DFT results

HgAuCs2Cl (P4/nmm, No. 129) / r²SCAN+rVV10 / V_zz at the Cl nucleus -0.50 ×10²¹ V/m² / asymmetry parameter η of the Cl EFG tensor 0.00 / absolute value of the nuclear quadrupole coupling constant of chlorine 0.978 MHz / highest Cl NQR frequency 0.489 MHz
Cu2(OH)3Cl (C2/m) / r²SCAN+U / V_zz at the Cl nucleus 2.60 ×10²¹ V/m² / asymmetry parameter η of the Cl EFG tensor 0.36 / absolute value of the nuclear quadrupole coupling constant of chlorine 5.14 MHz / highest Cl NQR frequency 2.63 MHz
AuNiS2 (R-3m, No. 166) / r2SCAN / V_zz at the Ni nucleus 2.23 ×10²¹ V/m² / asymmetry parameter η of the Ni EFG tensor 0.00 / absolute value of the nuclear quadrupole coupling constant of nickel 8.74 MHz / highest Ni NQR frequency 4.37 MHz / V_zz at the S nucleus 1.59 ×10²¹ V/m² / asymmetry parameter η of the S EFG tensor 0.00
BaYb2Sb2 (P-3m1) / r²SCAN+rVV10 / V_zz at the Ba nucleus -1.03 ×10²¹ V/m² / asymmetry parameter η of the Ba EFG tensor 0.00 / absolute value of the nuclear quadrupole coupling constant of barium 5.90 MHz / highest Ba NQR frequency 2.95 MHz / V_zz at the Sb nucleus 1.67 ×10²¹ V/m² / asymmetry parameter η of the Sb EFG tensor 0.00